r2SCAN gives SrPt2Ge (Pnma, orthorhombic) a nearest neighbours (Pt–Ge) of 2.54 Å and a nearest neighbours (Sr–Pt) of 3.03 Å.

r2SCAN predicts that Ti4InSn (C2/m, monoclinic) has a nearest neighbours (Ti–Ti) of 2.83 Å, a nearest neighbours (Ti–Sn) of 2.91 Å and a nearest neighbours (Ti–In) of 2.92 Å.